- YAlCO (space group R-3m): DFT-HSE06 unit cell volume (hexagonal axes) 318.4 Å³, number of atoms in the cell 24
- Ba3V2O6 (space group I4/mmm): DFT-r2SCAN unit cell volume 337.1 Å³, number of atoms in the cell 22
- SrAl (space group C2/m): DFT-r2SCAN unit-cell volume 297.4 Å³, number of formula units Z 4, volume per atom 37.17 Å³
- LuYCu6 (space group R-3m): DFT-PBEsol cell volume (hexagonal axes) 385.6 Å³, number of atoms in the cell 24
- Li5GaO4 (space group P2/m): DFT-PBEsol volume of the unit cell (10 atoms) 82.15 Å³, volume per atom 8.215 Å³
- Fr6H2BrCl3 (space group Cm): DFT-r2SCAN conventional cell volume (Z = 2) 1037 Å³
- K2TaSBr5 (space group I4mm): DFT-PBEsol unit cell volume (Z = 2) 542.8 Å³
- VBr2 (space group P-3m1): PET-OMat-S+D3(BJ) (machine-learned potential) (remark: not the ground state) unit-cell volume (Z = 1) 74.22 Å³
- Sc6Pt5Zn (space group Immm): DFT-r2SCAN unit-cell volume (Z = 2) 427.4 Å³
- K2PdSe10 (space group Pbam): vdW-DF-cx volume of the unit cell 1464 Å³, number of formula units Z 4
- AlVO(BO3) (space group P21/c): r²SCAN+U cell volume 511.8 Å³, number of formula units Z 8
- Rb2WO4 (space group C2/m): DFT (LDA) conventional cell volume (28 atoms) 525.3 Å³
- SnPb2Se2Te (space group Immm): DFT-PBEsol cell volume (12 atoms) 348.7 Å³
- LiHfRhPb (space group F-43m): DFT-r2SCAN unit cell volume (16 atoms) 272.8 Å³, volume per atom 17.05 Å³
- Cu2SnSiSe4 (space group Ama2): DFT-r2SCAN conventional cell volume (32 atoms) 808.0 Å³
- CsScSe2 (space group R-3m): r²SCAN+rVV10 unit-cell volume (hexagonal axes, 12 atoms) 344.6 Å³